[HSE06] rhombohedral Pb4GeS4Se (space group R3m, rhombohedral): unit cell volume (hexagonal axes, 30 atoms) = 775.0 Å³
[r2SCAN] cubic LuZrTc4 (space group F-43m, cubic): unit cell volume = 415.4 Å³, number of atoms in the cell = 24, volume per atom = 17.31 Å³
[r2SCAN] hexagonal SrSn2 (space group P63mc, hexagonal): unit cell volume (Z = 2) = 203.2 Å³
[HSE06] tetragonal double perovskite Sr2ZnWO6: unit cell volume (20 atoms) = 249.8 Å³, volume per atom = 12.49 Å³
[HSE06] Li3Cu2AlSi2S8 (space group Pma2): unit cell volume = 604.8 Å³, number of atoms in the cell = 32
[MACE-MPA-0 (machine-learned potential)] monoclinic Pb8Se7Te (space group C2/m, monoclinic): unit cell volume = 988.1 Å³, number of formula units Z = 2, volume per atom = 30.88 Å³
[r2SCAN] Pd3Cu2As (space group Cmmm): unit cell volume (Z = 4) = 336.5 Å³
[PET-OMat-S (machine-learned potential)] rhombohedral MgSiN2 (space group R3m, rhombohedral): unit cell volume (hexagonal axes, 12 atoms) = 132.9 Å³
[r2SCAN] Mg2Ag5Zn (space group Pbam): unit cell volume = 273.4 Å³, number of atoms in the cell = 16
[r2SCAN] orthorhombic AlYGaSn (space group Pmmm, orthorhombic): unit cell volume = 85.77 Å³, number of atoms in the cell = 4
[PBEsol] trigonal ZnS (space group P3m1, trigonal): unit cell volume (20 atoms) = 384.8 Å³, volume per atom = 19.24 Å³
[PET-MAD-S 1.6 (machine-learned potential)] AlSb: unit cell volume (Z = 4) = 236.5 Å³
[r²SCAN+SOC] Sc2HfIn (space group P4/mmm): unit cell volume = 90.96 Å³, number of formula units Z = 1
[vdW-DF-cx] rhombohedral InC3O6H3 (space group R3m, rhombohedral): unit cell volume (hexagonal axes) = 351.1 Å³, number of formula units Z = 3
[SCAN+rVV10] monoclinic Te2As2Se (space group C2/m, monoclinic): unit cell volume = 264.6 Å³, number of atoms in the cell = 10, volume per atom = 26.46 Å³
[PET-MAD-S 1.6 (machine-learned potential)] tetragonal Sc5Sb4S (space group I4/mmm, tetragonal): unit cell volume (Z = 2) = 481.8 Å³
[r2SCAN] orthorhombic In2O3 (space group Pbcn, orthorhombic): unit cell volume = 246.8 Å³, number of atoms in the cell = 20
[r2SCAN] hexagonal Hf2AuC (space group P63/mmc, hexagonal): unit cell volume (8 atoms) = 131.0 Å³
[r2SCAN] cubic GeTe (space group Fm-3m): unit cell volume = 213.4 Å³, number of atoms in the cell = 8
[LDA] cubic LuRh3B (space group Pm-3m, cubic): unit cell volume = 68.62 Å³, number of atoms in the cell = 5, volume per atom = 13.72 Å³
[PBEsol] monoclinic Cr2GaC (space group C2/m, monoclinic) (remark: doubtful: it relaxed to a cell whose proportions differ from the given one's by over 8%): unit cell volume = 87.66 Å³, number of atoms in the cell = 8
[r2SCAN] tetragonal BaMg2In2 (space group I4/mmm, tetragonal): unit cell volume (Z = 2) = 299.2 Å³
[HSE06+D3] orthorhombic SiBr3At (space group Pmn21, orthorhombic): unit cell volume (Z = 2) = 418.9 Å³
[r²SCAN+rVV10] MnSbOF3 (space group P-1): unit cell volume (12 atoms) = 179.0 Å³